First-principles data

compound  space group  system  experiment  method  remark  result
orthorhombic GdInO₃  -  -  -  r2SCAN and HSE06  -  strongest infrared line wavenumber 364 1/cm; intensity of the strongest infrared line 617 km/mol; total infrared intensity 3888 km/mol; maximum polar LO phonon wavenumber 648 1/cm
orthorhombic FeCoP (iron cobalt phosphide)  Pnma  -  -  r2SCAN + SOC  -  Co orbital moment for magnetization along the c axis -0.001 μB; m_orb(Co) for M ∥ b -0.004 μB
wurtzite-stannite Ag₂HgSnSe₄  -  antisite tin on the mercury sublattice  -  r2SCAN+rVV10 with HSE06 band edges  further charges may be stable  (+1/+2) defect level above the top of the valence band 0.33 eV; (+1/+2) defect level below the bottom of the conduction band 0.10 eV
Hf4NiZn  Cmmm  on the lattice of Hf4PdZn  -  HISS  -  calculated E_g 0.00 eV
tetragonal Cs₃FeBr₅ (cesium iron bromide)  I4/mcm  -  -  r2SCAN+U+rVV10 and HSE06  -  maximum polar LO phonon wavenumber 259 1/cm
Ba2SnTe5  Pnma  -  -  r2SCAN+rVV10  -  density of electronic states at ε_F 0.063 per eV per atom
amorphous B61C31N8 at 1.539 g/cm³  -  -  -  r2SCAN+rVV10  a learned potential made the glass  pressure -4.2 GPa
tetragonal W-Rh-Pt compound WRhPt  I4mm  -  -  r²SCAN  -  width of the photon-energy range with hyperbolic dispersion 0.00 eV; mean imaginary part of the interband dielectric function from 800 to 2500 nm 62
rhombohedral Lu-Mn-Fe compound Lu₂Mn₃Fe  R3̄m  -  -  PBEsol  -  electronic density of states near the Fermi level (within about 0.2 eV) 1.084 states/eV per atom; spin polarisation near the Fermi level 30.32 %; stiffness matrix element C11 119.4 GPa; stiffness matrix element C12 128.7 GPa; stiffness matrix element C13 110.7 GPa; stiffness matrix element C33 244.0 GPa
norsethite BaMg(CO₃)₂  R3̄c  barium-site potassium  -  r2SCAN with HSE06 band edges  further charges may be stable  ZPL position for electron capture by a center of charge 0 4.79 eV; relaxation energy for electron capture in charge state 0 1.24 eV; average phonon energy for electron capture in charge state 0 74 meV; classical nonradiative multiphonon (NMP) barrier for electron capture in charge state 0 2.54 eV; emission peak energy for radiative electron capture in charge state 0 3.55 eV; PL FWHM (300 K, electron capture, initial charge 0) 0.76 eV
orthorhombic Eu₂AuGe₃ (europium gold germanide)  Fmmm  -  -  r²SCAN  -  absorption cross section per particle volume (C_abs/V) for a small sphere immersed in water, 400 to 700 nm 14 μm²/μm³; absorption cross section per particle volume (C_abs/V) for a small sphere immersed in water, 700 to 1350 nm 6.6 μm²/μm³
tetragonal Ca-Pd-Ga compound CaPdGa₆  P4/mmm  -  -  r²SCAN  -  net spin moment 0.00 μ_B/atom
trigonal LiTl₂CrCl₆ (lithium thallium chromium chloride)  P3̄m1  -  -  r2SCAN+U+rVV10  -  formation energy relative to the convex hull 0.0 meV per atom; ρ 4.76 g/cm^3; ΔE_f with SOC -1.443 eV/atom
YTi2Ge4  Immm  -  -  HSE06  -  calculated E_g 0.00 eV
rhombohedral BaCu₃S₃ (barium copper sulfide)  R3̄  -  -  r²SCAN  -  absorptive part of the interband relative permittivity at 0.5 eV 17; absorptive part of the interband relative permittivity at 0.75 eV 6.1; absorptive part of the interband relative permittivity at 1 eV 2.1; absorptive part of the interband relative permittivity at 1.25 eV 0.29; absorptive part of the interband relative permittivity at 1.5 eV 0.17; absorptive part of the interband relative permittivity at 2 eV 0.91
La2AgAs  Cmcm  -  -  r2SCAN+rVV10  -  number of 4s electrons per arsenic atom in filled states 1.4; centroid of the occupied As 4s PDOS (E_F = 0) -10.45 eV; number of 4p electrons per arsenic atom in filled states 3.6; centroid of the occupied As 4p PDOS (E_F = 0) -2.56 eV
orthorhombic WO₃  Pbcn  (001) in-plane biaxial strain of -1%  unstrained WO3 (P21/c): electron mass 0.9 m_e (298 K, approximate value)  PBEsol  -  conduction-band effective mass 0.37 m0
double perovskite La₂CoIrO₆  -  -  -  r²SCAN  -  magnetisation μ_0M 0.37 T; spin polarization at the Fermi level -100 %
WGa12Al6  R-3  -  -  r²SCAN  -  DOS at the Fermi level (SOC included) 0.33 per eV per atom
triclinic C₁₀H₈CoN₈O₂  P1̄  -  -  r2SCAN+rVV10  -  mean net atomic charge of Co from Bader analysis 1.45 e; mean net atomic charge of C from Bader analysis 0.90 e; mean net atomic charge of O from Bader analysis -0.63 e; mean net atomic charge of N from Bader analysis -1.25 e; mean net atomic charge of H from Bader analysis 0.10 e
Sr6Mg2In  Fmmm  -  -  r²SCAN  -  G-modulus 11.7 GPa; Young modulus 28.7 GPa; Poisson's ratio σ 0.23; ρ 3.00 g/cm^3; B 17.7 GPa; elastic anisotropy (universal index) 0.77
La6AuAs5  C2/m  -  -  r2SCAN+rVV10  -  absorption cross section per particle volume (C_abs/V) for a small sphere immersed in water, 400 to 700 nm 14 μm²/μm³; absorption cross section per particle volume (C_abs/V) for a small sphere immersed in water, 700 to 1350 nm 5.8 μm²/μm³
tetragonal Y₂Fe₃CoSi₄ (yttrium iron cobalt silicide)  P4̄m2  -  -  r²SCAN  -  magnetisation μ_0M 0.35 T; spin polarization at the Fermi level -4 %
tetragonal Pb₂CdSnTe₄ (lead cadmium tin telluride)  P4/mmm  -  -  r²SCAN  -  atomic volume 32.7 Å3/atom